Computed values

When PdLa$_{2}$Sb$_{2}$ (space group P$\bar{6}$m2, no. 187) is calculated with r2SCAN+rVV10, the unit cell volume is 147.9 Å³ and the number of formula units Z is 1.
We ran r2SCAN on Ga$_{2}$LaCa (space group Amm2, no. 38) and found that its volume of the conventional unit cell (8 atoms) is 218.2 Å³ and its volume per atom is 27.28 Å³.